DFT results

Calculations on monoclinic Ti₂CrN₃ (C2/m) with r²SCAN (remark: other calculations of this phase find no net moment) yield a magnetic moment of 1.45 μB/formula unit.
With r2SCAN+rVV10, we obtain for monoclinic RbTlPbO₂ (P2₁/c) a net magnetic moment of 0.00 μB/formula unit.
With r2SCAN+rVV10, we obtain for RbNaHfO3 (Cmcm) a magnetic moment of 0.00 μB per formula unit.
With HSE, we obtain for spinel Y₂MgTe₄ a net moment of 0.00 μB/formula unit.
With GGA-PBEsol, we obtain for tetragonal CrTiCN (P4mm) (remark: another spin order may be lower) a magnetic moment of 1.67 μB per formula unit.
Calculations on Ag16Cd7FeSi8O32 (C2) with r²SCAN (remark: the magnetic order is undecided) yield a net magnetic moment of 4.02 μB/formula unit.
With r²SCAN, we obtain for trigonal UCu₂As₂ (P3̄m1) a net moment of 0.00 μB/formula unit.
With r²SCAN, we obtain for rhombohedral HfTaW₃Re (R3m) a net moment per formula unit of 0.00 μB.
Calculations on tetragonal KSr₂Cl₅ (I4/mcm) with r2SCAN+rVV10 yield a magnetic moment of 0.00 μB/formula unit.
With r²SCAN, we obtain for double perovskite Ba₂SmSbO₆ (remark: 4f moments left out) a net magnetic moment of 0.00 μB/formula unit.
Calculations on tetragonal ErBi₂O₄Cl (P4/mmm) with GGA-PBE (remark: 4f moments left out) yield a net moment of 0.00 μB/formula unit.
With r2SCAN+rVV10, we obtain for In2SnSe (I-42d) a total spin moment of 0.00 μB per formula unit.